First-principles data

compound & space group & functional & unit cell volume (hexagonal axes, Z = 3) [Å³] & volume per atom [Å³] \\
\hline
Y$_{4}$K$_{3}$Te$_{8}$ & No. 166 & r²SCAN+rVV10 & 1581 & 35.13 \\